DFT results

With SevenNet-l3i5 (machine-learned potential), we obtain for Ti2Nb2SeS (space group Imma, No. 74) (remark: doubtful: it includes the strain energy of another functional's geometry) an excess enthalpy over a mechanical mixture of P4/nmm TiNbSe and P4/nmm TiNbS of 10.07 meV atom⁻¹.